Calculated properties

Formula	Symmetry	Theory	Remark	Formation energy [eV/atom]	experiment
Na3BiS4	I-43m	r²SCAN+D4	-	-0.83	-
Ga2Al2NAs3	P3m1	DFT-PBEsol	-	-0.33	-
Al4SiC4	P63mc	DFT-r2SCAN	-	-0.25	-
LiSr2B5O10	P21/m	DFT-r2SCAN	-	-2.84	-
ordered In0.4Ga0.2Al0.4N	Cm	DFT-r2SCAN	-	-0.77	-
InGaP2	Cm	r²SCAN+SOC	doubtful: it includes the strain energy of another functional's geometry	-0.43	-
ZrMoO5	P212121	r²SCAN+rVV10	-	-2.75	-
BeMnGa4Se8	P-4	DFT-r2SCAN	-	-0.77	-
CrCoAl12	Amm2	DFT-r2SCAN	-	-0.12	-
ThV2Si2C	P4/mmm	DFT-r2SCAN	-	-0.71	-
PdNiSn	P-62m	DFT-PBEsol	-	-0.33	-
Sr2Zn3HgAl4	Amm2	DFT-HSE06	-	-0.30	-
Ba2CuAlF9	P21	DFT-r2SCAN	-	-3.58	-
AgZnAl2	R-3m	DFT-r2SCAN	-	0.00	-
Na2NbO2(AsO4)	C2/c	DFT-r2SCAN	-	-2.21	-
In2AlBSb4	Amm2	SCAN	doubtful: it includes the strain energy of another functional's geometry	0.12	-
C16H12N6O6	P21/c	r²SCAN+rVV10	-	-0.25	-
BaIn2	P6/mmm	SevenNet-l3i5 (machine-learned potential)	-	-0.45	-
AgAsF6 (silver hexafluoroarsenate)	R-3	DFT-r2SCAN	-	-2.08	-
RbKAl2Si2	P4mm	DFT-r2SCAN	-	-0.13	-
hexagonal tantalum diboride	-	DFT-HSE06	doubtful: it includes the strain energy of another functional's geometry	-0.72	formation enthalpy -52 kcal/mol (hexagonal)
A15 Mo3Sn	-	r²SCAN+rVV10	-	0.03	-
SrY4O6	Cmcm	DFT-r2SCAN	-	-3.36	-
H3PO4 (phosphoric acid)	P21/c	PBE+D3	-	-1.55	formation enthalpy -1284.4 kJ/mol (298 K)